We ran r2SCAN+rVV10 on La<sub>4</sub>O<sub>4</sub>S<sub>3</sub> [No. 38] and found that its bulk modulus B is 89 GPa. We ran DFT-r2SCAN on YbRh6As4 [P-6m2] and found that its bulk modulus (K) is 190 GPa. When Zn<sub>2</sub>LiCsH<sub>6</sub> [No. 15] is calculated with DFT-r2SCAN, the energy above the ground-state hull is 14 meV/atom, the atomization energy per atom is 2.13 eV per atom and the crystallographic density D<sub>x</sub> is 2.75 g/cc. We ran DFT-r2SCAN on Ir<sub>8</sub>Fe<sub>3</sub> [No. 12] and found that its rigidity modulus is 163 GPa and its E-modulus is 415 GPa.